Calculated properties

Task: estimate the HSE06 hybrid DFT result for O at the S position (OS) in vysotskite (palladium sulfide) (1 out of 16).
Answer: computed widest band gap in the vicinity of the Fermi level 0.890 eV and computed HOMO-LUMO gap 0.890 eV
As measured, undoped PdS (P42/m) has a band gap of 1.6 eV.

Q: What does r2SCAN meta-GGA give for Ga2Y2Sr (space group P4/mbm)?
A: The principal EFG component Vzz at the Y site is 6.50 ×10²¹ V/m² and the asymmetry parameter of the electric field gradient at Y is 0.10.

Q: What does r2SCAN meta-GGA give for VBeRbSe3 (space group Cmcm)?
A: The hole effective mass along a is 0.39 m_0 and the effective mass of holes in the c direction is 2.1 m_0.

Q: What does HSE06 hybrid DFT give for ordered Sr0.75Ca0.25Se2 (space group P2) (uniaxially strained by +2.4% along [001])?
A: The softest optical mode frequency at q = 0 (negative if unstable) is 52.11 cm^-1.

Q: What does r2SCAN meta-GGA give for Al2Pd5Fe (space group Pbam)?
A: The Fermi-level DOS projected onto Fe 3d orbitals (per eV per Fe atom) is 0.85, the Fermi-level DOS projected onto Pd 4d orbitals (per eV per Pd atom) is 0.18 and the Fermi-level DOS projected onto Al 3p orbitals (per eV per Al atom) is 0.22.

Q: What does PET-MAD-S 1.6 (machine-learned potential) give for ordered GeSe0.25Te0.75 (space group Cmmm)?
A: The GH is 37.56 GPa, the isotropic Young's modulus in the Voigt–Reuss–Hill (VRH) scheme is 90.78 GPa, the Hill-averaged Poisson ratio is 0.208, the longitudinal sound velocity vl (polycrystalline) is 4.090 km s⁻¹, the transverse elastic wave velocity in the polycrystal is 2.482 km s⁻¹ and the Debye temperature derived from elastic moduli is 277.0 K.

Task: estimate the HSE06 hybrid DFT result for PdPtSi (space group P4/nmm).
Answer: softest optical mode frequency at q = 0 (negative if unstable) 30.76 cm^-1

Task: estimate the TASK result for BiAgSr (space group Cmc2_1).
Answer: computed E_gap 0.00 eV

Q: What does r2SCAN meta-GGA give for Sr2Cu3Zn2 (space group C2/m)?
A: The interband contribution to ε2 at 3 eV is 8.0 and the interband contribution to ε2 at 5 eV is 3.4.

Task: estimate the r2SCAN+rVV10 result for K3HBr2 (space group P-3m1).
Answer: energy spacing of the two uppermost valence bands 1.46 eV

Task: estimate the a thermal average over PBEsol's bands (fitted to HSE06's, with spin-orbit coupling) result for Cd2MgS3 (space group Cmc2_1).
Answer: hole conductivity effective mass (HSE06 bands) 1.599 m_0

Q: What does GLLB-SC give for Zn2CdBeS4 (space group I-42m)?
A: The hole eff. mass (directional harmonic avg.) is 0.624 m_0.

Q: What does r2SCAN with the coupling to phonons give for Ga2Nb3 (space group P4/mbm)?
A: The Sommerfeld coefficient γ (r2SCAN, SOC-corrected where applicable) is 5.35 mJ/(mol K²).

Task: estimate the r2SCAN+rVV10 result for Mg(OH)2(0001) (P-3m1)/Ni(111) (Fm-3m) (remark: this method missed its lab check).
Answer: out-of-plane high-frequency dielectric constant of the film 2.55

Task: estimate the r2SCAN+rVV10 result for AcNaI4 (space group C2/m).
Answer: me*[010] 0.39 m_0 and electron m* (∥ a) 1.5 m_0

Q: What does r2SCAN+rVV10 give for C30H18F4 (space group P-1)?
A: The NN C–H separation is 1.08 Å, the distance between nearest carbon atoms is 1.34 Å and the NN C–F separation is 1.35 Å.